First-principles data

CaNb₄O₆ (space group P4/mmm) by r2SCAN meta-GGA -> real permittivity ε′ at 633 nm 8.2, absorptive part ε_2 of the complex permittivity for 633 nm light 13
Sr₂Gd₂Ge₂O (space group I4/mmm) by r2SCAN meta-GGA -> real permittivity ε′ at 633 nm 5.4, absorptive part ε_2 of the complex permittivity for 633 nm light 12
Hf₄ZnP (space group I422) by r2SCAN meta-GGA -> real permittivity ε′ at 633 nm 2.8, absorptive part ε_2 of the complex permittivity for 633 nm light 14
DyCu₃Ga₂ (space group P6/mmm) by r2SCAN meta-GGA -> real permittivity ε′ at 633 nm -4.5, absorptive part ε_2 of the complex permittivity for 633 nm light 14
Cu₃Au₅ (space group P4/mmm) by r2SCAN meta-GGA -> real permittivity ε′ at 633 nm -8.9, absorptive part ε_2 of the complex permittivity for 633 nm light 7.0
InSb2Te (space group P4/mmm) by r2SCAN+rVV10 -> real permittivity ε′ at 633 nm -17, absorptive part ε_2 of the complex permittivity for 633 nm light 23
La₄Bi₃As (space group Cmmm) by r2SCAN+rVV10 -> real permittivity ε′ at 633 nm 8.4, absorptive part ε_2 of the complex permittivity for 633 nm light 8.6
V₆RhAl (space group Pm3̄) by r2SCAN meta-GGA -> real permittivity ε′ at 633 nm -6.3, absorptive part ε_2 of the complex permittivity for 633 nm light 33
Y₃Cu₂Sn₄ (space group C2/m) by r2SCAN meta-GGA -> real permittivity ε′ at 633 nm 4.8, absorptive part ε_2 of the complex permittivity for 633 nm light 22
V₂RhIr (space group Amm2) by r2SCAN meta-GGA -> real permittivity ε′ at 633 nm 15, absorptive part ε_2 of the complex permittivity for 633 nm light 44
Y2MoRu5B2 (space group P4/mbm) by r2SCAN meta-GGA -> real permittivity ε′ at 633 nm 13, absorptive part ε_2 of the complex permittivity for 633 nm light 30
Ag₂F₃ (space group R3̄c) by r2SCAN meta-GGA -> real permittivity ε′ at 633 nm 0.49, absorptive part ε_2 of the complex permittivity for 633 nm light 1.3
Pa₂Os₂In (space group P4/mbm) by r2SCAN meta-GGA -> real permittivity ε′ at 633 nm -5.2, absorptive part ε_2 of the complex permittivity for 633 nm light 32
Nb₃VMn₄ (space group P4/mmm) by r2SCAN meta-GGA -> real permittivity ε′ at 633 nm 6.0, absorptive part ε_2 of the complex permittivity for 633 nm light 32
YSc₃Ir₄ (space group P4/mmm) by r2SCAN meta-GGA -> real permittivity ε′ at 633 nm -9.3, absorptive part ε_2 of the complex permittivity for 633 nm light 11
PdZn₂Al (space group P6₃/mmc) by r2SCAN meta-GGA -> real permittivity ε′ at 633 nm -0.20, absorptive part ε_2 of the complex permittivity for 633 nm light 14
Y₂Pt₉Al₁₆ (space group Immm) by r2SCAN meta-GGA -> real permittivity ε′ at 633 nm -2.0, absorptive part ε_2 of the complex permittivity for 633 nm light 17
Ba₂RhPt₃Ge₄ (space group P4̄m2) by r2SCAN meta-GGA -> real permittivity ε′ at 633 nm -7.7, absorptive part ε_2 of the complex permittivity for 633 nm light 13
LaNbB₄ (space group P6/mmm) by r2SCAN meta-GGA -> real permittivity ε′ at 633 nm 2.7, absorptive part ε_2 of the complex permittivity for 633 nm light 24
BaZnSb2 (space group I4/mmm) by r2SCAN+rVV10 -> real permittivity ε′ at 633 nm 7.3, absorptive part ε_2 of the complex permittivity for 633 nm light 5.0
ZrPdZn₂ (space group Pmmn) by r2SCAN meta-GGA -> real permittivity ε′ at 633 nm 4.9, absorptive part ε_2 of the complex permittivity for 633 nm light 22
Sr₅Au₅Zn₂ (space group C2/m) by r2SCAN meta-GGA -> real permittivity ε′ at 633 nm -6.1, absorptive part ε_2 of the complex permittivity for 633 nm light 8.7
CaScGe (space group P4/nmm) by r2SCAN meta-GGA -> real permittivity ε′ at 633 nm 12, absorptive part ε_2 of the complex permittivity for 633 nm light 18
ErPdAs (space group Pnma) by r2SCAN meta-GGA -> real permittivity ε′ at 633 nm 16, absorptive part ε_2 of the complex permittivity for 633 nm light 18